Q: What does DFT-r2SCAN give for BiTaO3 (Fd-3m)?
A: The magnetic moment is 0.00 μB per formula unit.

Task: estimate the r2SCAN+U result for orthorhombic Ba2NiO3 (Immm, no. 71).
Answer: magnetic moment 0.00 μB per formula unit